monoclinic Ag8Cu (space group C2/m, No. 12), +1.5% biaxial strain parallel to (100) / r²SCAN / D(E) averaged from about 0.2 eV below to about 0.2 eV above EF 0.246 states/eV per atom / strain energy per atom 3.364 meV atom⁻¹ / ⟨σ∥⟩ (tension positive) 2.308 GPa
tetragonal Ga2AlAsSb2 (space group I-4m2, No. 119), -3% [110] uniaxial strain, lateral dimensions fixed / PBEsol / D(E) averaged from about 0.2 eV below to about 0.2 eV above EF 0.359 states/eV per atom / strain energy per atom 8.372 meV atom⁻¹ / tension-positive uniaxial stress -4.197 GPa
orthorhombic TiTaIrRu5 (space group Pmm2, No. 25) / HSE06 / D(E) averaged from about 0.2 eV below to about 0.2 eV above EF 0.840 states/eV per atom
TiPt2Se5Te (space group Cm), at 6 GPa / HSE06+D3(BJ) / D(E) averaged from about 0.2 eV below to about 0.2 eV above EF 0.092 states/eV per atom
hexagonal WN (space group P6_3/mmc, No. 194) / r2SCAN-L / D(E) averaged from about 0.2 eV below to about 0.2 eV above EF 0.529 states/eV per atom
(1 0 0) tetragonal NiCu2Al surface (space group I-4m2, No. 119), 5.4 Å thick / r2SCAN+rVV10 (remark: doubtful) / D(E) averaged from about 0.2 eV below to about 0.2 eV above EF 0.480 states/eV per atom
A15 V3Sn, (001) plane strained biaxially by +1%, remaining dimensions unchanged / r²SCAN / D(E) averaged from about 0.2 eV below to about 0.2 eV above EF 1.409 states/eV per atom / strain energy per atom 3.729 meV atom⁻¹ / ⟨σ∥⟩ (tension positive) 3.809 GPa
Sc3IrIn2Al3 (space group P-62m) / HSE06 / D(E) averaged from about 0.2 eV below to about 0.2 eV above EF 0.303 states/eV per atom
(1 0 0) monoclinic Pd8CuIn2 surface (space group C2/m, No. 12), 20.0 Å thick / N12 / D(E) averaged from about 0.2 eV below to about 0.2 eV above EF 0.526 states/eV per atom
tetragonal YNb2Al4 (space group I4/mmm, No. 139) / HSE06 / D(E) averaged from about 0.2 eV below to about 0.2 eV above EF 0.377 states/eV per atom
orthorhombic YCoC2 (space group Amm2, No. 38) / r²SCAN / D(E) averaged from about 0.2 eV below to about 0.2 eV above EF 0.357 states/eV per atom / Fermi-surface average of vF 2.340 10⁵ m/s / G_Hill 102.6 GPa / aggregate Young's modulus Y (VRH) 258.5 GPa / Poisson's ratio (Hill) 0.259 / longitudinal wave velocity of the polycrystalline aggregate 7.271 km s⁻¹
tetragonal RuS (space group P4/nmm, No. 129), two-dimensional (2D) nanosheet, 1L / r2SCAN+D3(BJ) / D(E) averaged from about 0.2 eV below to about 0.2 eV above EF 0.263 states/eV per atom
rhombohedral Pb2CGe (space group R3m, No. 160), uniaxial strain ε = -0.75% along [0001] / PBEsol / D(E) averaged from about 0.2 eV below to about 0.2 eV above EF 0.255 states/eV per atom / Fermi-surface average of vF 5.595 10⁵ m/s / strain energy per atom 0.268 meV atom⁻¹ / tension-positive uniaxial stress -0.568 GPa
rhombohedral Pb2GeSi7 (space group R3m, No. 160) / SCAN+rVV10 / D(E) averaged from about 0.2 eV below to about 0.2 eV above EF 0.090 states/eV per atom
TiNb5 (space group C2/m) / optB86b-vdW / D(E) averaged from about 0.2 eV below to about 0.2 eV above EF 1.569 states/eV per atom
(1 0 0) monoclinic W5Mo7 surface (space group C2/m, No. 12), 13.3 Å thick / r²SCAN (remark: doubtful) / D(E) averaged from about 0.2 eV below to about 0.2 eV above EF 0.601 states/eV per atom
hexagonal FeCoSi (space group P6_3/mmc, No. 194), fixed FeCoGa cell / WC / D(E) averaged from about 0.2 eV below to about 0.2 eV above EF 1.097 states/eV per atom / spin polarization near the Fermi level -46.61 % / largest atomic spin magnetic moment 2.050 μ_B
(0 1 0) orthorhombic GeSi3C3Sn surface (space group Amm2, No. 38), 13.8 Å thick / PBEsol (remark: doubtful) / D(E) averaged from about 0.2 eV below to about 0.2 eV above EF 0.287 states/eV per atom
tetragonal CaPdN (space group P4_2/mmc, No. 131), fixed CaNiN cell / PBEsol / D(E) averaged from about 0.2 eV below to about 0.2 eV above EF 0.286 states/eV per atom / ħω_p (directional average) 4.952 eV / in-plane Drude plasma frequency 6.025 eV / direction-averaged ρλ 14.27 10⁻¹⁶ Ω m² / (ρλ)_ab 9.662 10⁻¹⁶ Ω m²
Ge3SiC (space group Ima2) / PBEsol / D(E) averaged from about 0.2 eV below to about 0.2 eV above EF 0.144 states/eV per atom
hexagonal YZn2Al (space group P6_3/mmc, No. 194) / HSE06 / D(E) averaged from about 0.2 eV below to about 0.2 eV above EF 0.175 states/eV per atom / G_Hill 46.86 GPa / aggregate Young's modulus Y (VRH) 116.0 GPa / single-crystal elastic constant C11 141.6 GPa / single-crystal elastic constant C12 57.86 GPa / single-crystal elastic constant C13 44.59 GPa
Ti2Si2MoC5 (space group P3m1) / PBEsol+SOC / D(E) averaged from about 0.2 eV below to about 0.2 eV above EF 0.395 states/eV per atom
D023 MnPd3, +2% biaxial strain parallel to (100) / MGGAC / D(E) averaged from about 0.2 eV below to about 0.2 eV above EF 0.661 states/eV per atom / spin polarization near the Fermi level -31.51 % / largest atomic spin magnetic moment 4.256 μ_B; vs experiment: unstrained MnPd3 (tetragonal, I4/mmm): ordered moment = 4.1 μB (for Mn, 77 K)
Ru8Si (space group I4/mmm) / PBEsol / D(E) averaged from about 0.2 eV below to about 0.2 eV above EF 0.917 states/eV per atom / G_Hill 149.9 GPa / aggregate Young's modulus Y (VRH) 387.6 GPa / single-crystal elastic constant C11 505.4 GPa / single-crystal elastic constant C12 218.2 GPa / single-crystal elastic constant C13 214.8 GPa
FeOsRhGe (space group F-43m) / HSE06 / D(E) averaged from about 0.2 eV below to about 0.2 eV above EF 0.356 states/eV per atom / spin polarization near the Fermi level -19.51 % / G_Hill 84.58 GPa / aggregate Young's modulus Y (VRH) 227.5 GPa / single-crystal elastic constant C11 318.3 GPa / single-crystal elastic constant C12 208.2 GPa
orthorhombic Sc2GaSb (space group Cmcm, No. 63), -3.6% [001] uniaxial strain, lateral dimensions fixed / HSE06 / D(E) averaged from about 0.2 eV below to about 0.2 eV above EF 0.363 states/eV per atom
orthorhombic Pb3CGe2 (space group Imm2, No. 44), at a pressure of 6 GPa / PBEsol / D(E) averaged from about 0.2 eV below to about 0.2 eV above EF 0.144 states/eV per atom
TiAgIn (space group P63/mmc) / HSE06 / D(E) averaged from about 0.2 eV below to about 0.2 eV above EF 0.634 states/eV per atom / G_Hill 48.58 GPa / aggregate Young's modulus Y (VRH) 126.4 GPa / single-crystal elastic constant C11 196.0 GPa / single-crystal elastic constant C12 86.88 GPa / single-crystal elastic constant C13 49.97 GPa
ScGeSe3 (space group Cmc21), +1% biaxial strain in the (010) plane / LDA / D(E) averaged from about 0.2 eV below to about 0.2 eV above EF 0.286 states/eV per atom
orthorhombic MnPt2Ni5 (space group Cmmm, No. 65) / SCAN / D(E) averaged from about 0.2 eV below to about 0.2 eV above EF 0.685 states/eV per atom / spin polarization near the Fermi level -45.97 % / largest atomic spin magnetic moment 3.727 μ_B
Si2C (space group I-4m2), (100) surface, 6.5 Å film / HSE06 / D(E) averaged from about 0.2 eV below to about 0.2 eV above EF 0.108 states/eV per atom
hexagonal Zr3Cd3Cu2 (space group P-62m, No. 189) / BLYP / D(E) averaged from about 0.2 eV below to about 0.2 eV above EF 0.872 states/eV per atom